Q: What does r²SCAN+rVV10 give for RbIn₄BrCl₄ (P4, no. 75)?
A: The theoretical bandgap energy is 1.98 eV.

Task: estimate the hybrid DFT (HSE06) result for CaTiN2 (Pmmn).
Answer: theoretical bandgap energy 1.84 eV

Task: estimate the hybrid DFT (HSE06) result for Cs2PbF6 (P-3m1).
Answer: theoretical bandgap energy 5.94 eV

Task: estimate the hybrid DFT (HSE06) result for AgSbP₂S₆ (P2₁, no. 4).
Answer: theoretical bandgap energy 2.53 eV